Task: estimate the HSE06 + spin-orbit coupling result for valence-band holes in CaMoO4 in No. 141 (remark: The holes are so heavy that they may hop rather than move in bands, which the calculation assumes).
Answer: S (600 K, doping 1e+18 cm⁻³) 866 uV/K, S (600 K, doping 1e+19 cm⁻³) 668 uV/K, S (600 K, doping 1e+20 cm⁻³) 470 uV/K and S (600 K, doping 1e+21 cm⁻³) 275 uV/K

Q: What does r²SCAN+rVV10 give for the (10-1) surface of Cs8VAs14O3F in P1 (remark: perhaps lowered by a distortion)?
A: The surface formation energy is 0.22 J m-2.

Task: estimate the r²SCAN result for the (013) surface of Yb8Si11 in Imm2 (ending in Si over Yb and Si).
Answer: work function 3.57 eV

Task: estimate the r²SCAN result for CuIn2PS2 in No. 119 (at 300 K).
Answer: phonon frequency below which 50% of the heat is carried for a grain size of 100 nm 51 1/cm and phonon frequency below which 90% of the heat is carried for a grain size of 100 nm 102 1/cm